| Compound | Space group | Theory | Remark | Result |
|---|---|---|---|---|
| rhombohedral HfZr₂Se₆ | R-3 | r2SCAN+D3(BJ) | - | unit-cell volume (hexagonal axes) 686.2 Å³; number of atoms in the cell 27 |
| L12 PtNi₃ | Pm-3m | r2SCAN+rVV10 | - | cell volume (Z = 1) 47.03 Å³ |
| rhombohedral TiIrO₃ | R3c | PET-OMat-S (machine-learned potential) | - | volume of the unit cell (hexagonal axes) 329.4 Å³; number of atoms in the cell 30 |
| trigonal Pt₃AuInSn | P3m1 | N12 | - | volume of the unit cell (Z = 1) 103.2 Å³ |
| rhombohedral AlGaZnO₄ | R3m | PBE | - | volume of the unit cell (hexagonal axes, Z = 3) 225.7 Å³ |
| trigonal K₂Mg₂Si₂O₇ | P-31m | r2SCAN+rVV10 | - | volume of the unit cell (13 atoms) 145.9 Å³ |
| Zr4TiNbN6 | Amm2 | PBEsol | - | unit cell volume 267.8 Å³; number of atoms in the cell 24 |
| trigonal FeIr₂ | P-3m1 | HISS | doubtful | unit cell volume (Z = 1) 41.55 Å³ |
| Ga2BC2 | I4/mmm | PBE | - | unit cell volume 112.6 Å³; number of formula units Z 2 |
| BaGaSn | P3m1 | r²SCAN | - | unit cell volume (3 atoms) 95.97 Å³ |
| triclinic Ag₄MnO₃S | P1 | r2SCAN+rVV10 | - | volume of the conventional unit cell 934.9 Å³; number of atoms in the cell 63 |
| marcasite ruthenium diphosphide | - | PBEsol | - | volume of the unit cell 85.70 Å³; number of atoms in the cell 6 |
| rhombohedral alumina | R3m | rigid-ion Morse (force field) | - | unit cell volume (hexagonal axes) 131.8 Å³; number of formula units Z 3 |
| cubic Cr₇Ni | Im-3m | PBEsol | doubtful | volume of the unit cell (Z = 2) 179.2 Å³ |
| rhombohedral Rb₂MgZn₃F₁₂ | R-3m | r²SCAN | - | unit-cell volume (hexagonal axes) 797.6 Å³; number of formula units Z 3; volume per atom 14.77 Å³ |
| AlIn2Se2S2 | C2/m | PBEsol | - | unit cell volume (Z = 2) 301.5 Å³; volume per atom 21.54 Å³ |
| NiZnAl | Pmmm | r²SCAN | - | unit-cell volume (3 atoms) 44.29 Å³; volume per atom 14.76 Å³ |
| alpha-gallium telluride | - | r2SCAN+D3(BJ) | - | unit cell volume 731.7 Å³; number of formula units Z 12 |
| K2Hg2Br5 | C2/m | r2SCAN+rVV10 | - | cell volume V (Z = 2) 602.5 Å³ |
| orthorhombic CsCdCuSe₂ | Cmme | PET-OMat-S (machine-learned potential) | - | volume of the conventional unit cell (Z = 4) 625.7 Å³ |
| trigonal VMoS₃Se | P3m1 | rVV10 | - | unit cell volume 226.4 Å³; number of formula units Z 2 |
| cubic MgZrAuAg | F-43m | PBEsol | - | unit cell volume 293.3 Å³; number of atoms in the cell 16 |
| CaMnFeP2 | I-4m2 | PBEsol | - | volume of the conventional unit cell (Z = 2) 142.2 Å³; volume per atom 14.22 Å³ |
| orthorhombic cobalt phosphoselenide | Pbca | r2SCAN+rVV10 | - | volume of the unit cell 349.2 Å³; number of atoms in the cell 24; volume per atom 14.55 Å³ |